DFT results

Calculations on a (1 0 0)-oriented ordered Mg₀.₅Cd₀.₅Te surface (No. 115) (half a layer of CdTe termination above MgTe, from the bulk band edges) with r2SCAN+rVV10 yield a surface ionization energy of 5.92 eV.

With DFT-r2SCAN, we obtain for a small electron polaron in titanite-type CaGe₂O₅ (No. 15) (remark: no self-trapped carrier was found) a trapping energy of 0.00 eV.

With r2SCAN+U+rVV10, we obtain for AgCl₅CuK₂ (No. 36) an electrons per atom (filled shells, Cl 3p) of 5.6 and a band centre from the Fermi level (filled shells, Cl 3p) of -2.29 eV.

With DFT-r2SCAN, we obtain for magnesium metaphosphate (MgP₂O₆) (No. 15) an electron density of states mass of 0.51 m_e, an effective density of conduction states at 300 K of 9.2e+18 per cm³, a distance to the next conduction band of 1.11 eV, a hole mass of 3.2 m_e, a hole density of states mass of 5.6 m_e and an effective density of valence states at 300 K of 3.3e+20 per cm³.